- ZrCoCa2O6 (space group #14): r2SCAN+U vibrational Helmholtz free energy at 50 K 64 meV per atom, vibrational Helmholtz free energy at 100 K 63 meV per atom, vibrational Helmholtz free energy at 200 K 55 meV per atom, vibrational Helmholtz free energy at 298 K 40 meV per atom, vibrational Helmholtz free energy at 600 K -44 meV per atom, vibrational Helmholtz free energy at 1000 K -211 meV per atom
- GaNi2Y2 (space group #71): r²SCAN vibrational Helmholtz free energy at 50 K 25 meV per atom, vibrational Helmholtz free energy at 100 K 20 meV per atom, vibrational Helmholtz free energy at 200 K -2 meV per atom, vibrational Helmholtz free energy at 298 K -35 meV per atom, vibrational Helmholtz free energy at 600 K -181 meV per atom, vibrational Helmholtz free energy at 1000 K -435 meV per atom
- Al2Se2S (space group #12): r2SCAN+rVV10 vibrational Helmholtz free energy at 50 K 41 meV per atom, vibrational Helmholtz free energy at 100 K 38 meV per atom, vibrational Helmholtz free energy at 200 K 23 meV per atom, vibrational Helmholtz free energy at 298 K -3 meV per atom, vibrational Helmholtz free energy at 600 K -121 meV per atom, vibrational Helmholtz free energy at 1000 K -336 meV per atom
- ZrCl4 (space group #13): r2SCAN+rVV10 vibrational Helmholtz free energy at 50 K 32 meV per atom, vibrational Helmholtz free energy at 100 K 27 meV per atom, vibrational Helmholtz free energy at 200 K 5 meV per atom, vibrational Helmholtz free energy at 298 K -27 meV per atom, vibrational Helmholtz free energy at 600 K -168 meV per atom, vibrational Helmholtz free energy at 1000 K -414 meV per atom
- AlIn2FeO6 (space group #146): r2SCAN+U vibrational Helmholtz free energy at 50 K 69 meV per atom, vibrational Helmholtz free energy at 100 K 68 meV per atom, vibrational Helmholtz free energy at 200 K 60 meV per atom, vibrational Helmholtz free energy at 298 K 46 meV per atom, vibrational Helmholtz free energy at 600 K -34 meV per atom, vibrational Helmholtz free energy at 1000 K -195 meV per atom
- SrRuF6 (space group C2): r²SCAN vibrational Helmholtz free energy at 50 K 50 meV per atom, vibrational Helmholtz free energy at 100 K 47 meV per atom, vibrational Helmholtz free energy at 200 K 32 meV per atom, vibrational Helmholtz free energy at 298 K 9 meV per atom, vibrational Helmholtz free energy at 600 K -103 meV per atom, vibrational Helmholtz free energy at 1000 K -308 meV per atom
- Ce2N2Se (space group #164): r²SCAN vibrational Helmholtz free energy at 50 K 45 meV per atom, vibrational Helmholtz free energy at 100 K 42 meV per atom, vibrational Helmholtz free energy at 200 K 28 meV per atom, vibrational Helmholtz free energy at 298 K 4 meV per atom, vibrational Helmholtz free energy at 600 K -109 meV per atom, vibrational Helmholtz free energy at 1000 K -317 meV per atom
- Zn5V4 (space group #139): r²SCAN vibrational Helmholtz free energy at 50 K 33 meV per atom, vibrational Helmholtz free energy at 100 K 31 meV per atom, vibrational Helmholtz free energy at 200 K 14 meV per atom, vibrational Helmholtz free energy at 298 K -13 meV per atom, vibrational Helmholtz free energy at 600 K -139 meV per atom, vibrational Helmholtz free energy at 1000 K -365 meV per atom